{"compound": "BaAu10Sb", "space_group": "Pmmm, no. 47", "method": "DFT-r2SCAN", "ε_2 at 0.5 eV excluding the intraband (Drude) term": 70, "ε_2 at 0.75 eV excluding the intraband (Drude) term": 39, "ε_2 at 1 eV excluding the intraband (Drude) term": 36, "ε_2 at 1.25 eV excluding the intraband (Drude) term": 36, "ε_2 at 1.5 eV excluding the intraband (Drude) term": 27, "ε_2 at 2 eV excluding the intraband (Drude) term": 16}
{"compound": "Ir2ZnSn2", "space_group": "Immm", "method": "DFT-r2SCAN", "λ at the reflectance dip [nm]": 410, "reflectance at the dip [%]": 37}
{"compound": "BeTe2O3F4", "space_group": "Pmn21, no. 31", "method": "HSE06+D3", "ΔH_f [eV/atom]": -2.0}
{"compound": "NbAl5", "space_group": "R32, no. 155", "method": "HSEsol", "remark": "without LO-TO splitting", "top zone-centre optical mode [1/cm]": 393}
{"compound": "Ni3Pd4Cu", "space_group": "P4mm", "method": "DFT-r2SCAN", "density ρ [g cm⁻³]": 10.65, "cohesive energy of the solid [eV/atom]": 4.30}
{"compound": "Fe2CoPd3Ni2", "space_group": "R3m, no. 160", "method": "PBEsol+DMFT", "largest long-lived d-shell local moment in the paramagnetic state [μ_B]": 2.583, "maximum instantaneous local moment of a d shell [μ_B]": 2.803}
{"compound": "P (phosphorus)", "space_group": "C2/m, no. 12", "lab value": "P (phase not stated): cohesive energy 75.2 kcal/mol (298 K), density 1.82 g/cm³ (300 K)", "method": "r2SCAN+rVV10", "energy above hull (E_hull) [meV atom⁻¹]": 171, "cohesive energy of the solid [eV/atom]": 3.38, "density ρ [g cm⁻³]": 1.99}
{"compound": "C14H18Cl2N6O6Pd", "space_group": "P-1, no. 2", "method": "r2SCAN+rVV10", "rigidity modulus [GPa]": 5.2, "Young's modulus of elasticity [GPa]": 13.9, "Poisson's coefficient ν": 0.33, "density ρ [g cm⁻³]": 1.90, "B [GPa]": 13.2, "universal anisotropic index": 4.9}
{"compound": "CoRhIr4", "space_group": "Pmmn", "method": "DFT-r2SCAN", "magnitude of the Co spin magnetic moment with spin-orbit coupling [μ_B]": 1.92}
{"compound": "BaSrCuSi", "space_group": "R3m", "method": "r2SCAN+rVV10", "layer exfoliation energy [meV Å⁻²]": 46.3, "exfoliation energy [meV atom⁻¹]": 182, "monolayer density of states at the Fermi level [per eV per atom]": 0.83, "vacuum potential jump across the isolated layer [eV]": 0.09, "net magnetic moment of the monolayer [μB per formula unit]": 0.97}
{"compound": "amorphous W69Y31", "method": "DFT-r2SCAN", "remark": "a learned potential made the glass", "density ρ [g cm⁻³]": 12.256, "average number of nearest neighbors per atom": 12.417, "mean bond length ⟨d⟩ [Å]": 3.084, "formation energy per atom (E_form) [eV/atom]": 0.451}
{"compound": "ordered LaCu2Sn1.5Ge0.5", "space_group": "P-4m2, no. 115", "method": "DFT-r2SCAN", "ε_2 at 0.5 eV excluding the intraband (Drude) term": 73, "ε_2 at 0.75 eV excluding the intraband (Drude) term": 34, "ε_2 at 1 eV excluding the intraband (Drude) term": 22, "ε_2 at 1.25 eV excluding the intraband (Drude) term": 17, "ε_2 at 1.5 eV excluding the intraband (Drude) term": 16, "ε_2 at 2 eV excluding the intraband (Drude) term": 18}
{"compound": "Rb2PaBr2Cl4", "space_group": "I4/mmm, no. 139", "method": "r2SCAN+rVV10 shifted to the HSE06 gap", "direct absorption edge (α = 1 μm⁻¹) [eV]": 4.48, "calculated absorption threshold measured from the band-gap energy [eV]": 1.13, "direct absorption edge (α = 10 μm⁻¹) [eV]": 6.61, "direct optical absorption coefficient α at λ = 589 nm [per μm]": 0.00, "ideal solar cell efficiency for a 0.5 μm thick absorber with direct absorption only [%]": 0.0}
{"compound": "X1-lanthanum oxyorthosilicate", "system": "point defect Zr_La, site 4e at 0.01 0.12 0.23", "method": "r2SCAN with HSE06 band edges", "emission FWHM at 300 K for hole capture in charge state 0 [eV]": 0.57}
{"compound": "NiPt3", "space_group": "R-3m, no. 166", "method": "r2SCAN + SOC", "magnetocrystalline anisotropy coefficient [MJ/m³]": 3.86, "magnetic anisotropy energy (MAE) [meV per magnetic atom]": 1.4, "anisotropy field [T]": 29, "hardness parameter κ": 6.58, "upper limit of the energy product [kJ/m³]": 22, "spin magnetization [T]": 0.33}
{"compound": "K2Ag4S3", "space_group": "C2/m, no. 12", "method": "DFT-HSE06", "calculated band gap E_g [eV]": 1.0}
{"compound": "Zn3BeTe4", "space_group": "P-43m, no. 215", "system": "zinc 2p3/2 core state", "method": "DFT-HSE06", "core-level binding energy referenced to the VBM [eV]": 1018.73}
{"compound": "Ca6N3HI2", "space_group": "P-3m1, no. 164", "method": "DFT-r2SCAN", "in-plane (ab) electron effective mass [m_e]": 1.1, "electron effective mass along c [m_e]": 2.3}
{"compound": "Cs2Na2HgP2", "space_group": "R-3m, no. 166", "method": "PET-OMat-S+D3(BJ) (machine-learned potential)", "minimum optical phonon frequency ω_min at the Γ point (imaginary modes negative) [1/cm]": 32.57}
{"compound": "InGa2As3", "space_group": "Cc, no. 9", "method": "r2SCAN+rVV10 shifted to the HSE06 gap", "calculated absorption threshold measured from the band-gap energy [eV]": 0.07, "direct absorption edge (α = 10 μm⁻¹) [eV]": 2.40, "direct optical absorption coefficient α at λ = 589 nm [per μm]": 6.3, "ideal solar cell efficiency for a 0.5 μm thick absorber with direct absorption only [%]": 28.8}
{"compound": "Ba2Cu2ZrS5", "space_group": "C2/m, no. 12", "system": "hole transport", "method": "HSE06 + SOC", "largest ratio of power factor to scattering time at 300 K with a thermopower of at least 100 μV/K in magnitude [×10¹⁰ W/(m K² s)]": 8.3}
{"compound": "Ca2Ag12Ga5", "space_group": "R-3m, no. 166", "method": "DFT-r2SCAN", "colour parameter L*": 90, "colour parameter a*": -1, "b* value": 9, "C*": 9}
{"compound": "CaCo3(CO3)4", "space_group": "P1", "method": "r2SCAN+U and HSE06", "highest LO frequency of the IR-active modes [1/cm]": 1607}
{"compound": "amorphous Si0.89La0.11O0.51N0.95", "method": "r2SCAN+rVV10", "remark": "a learned potential made the glass; this method failed its lab check; its conductivities tend to be low", "κ at 300 K in the Allen-Feldman model [W/mK]": 1.00, "300 K thermal diffusivity [mm²/s]": 0.516}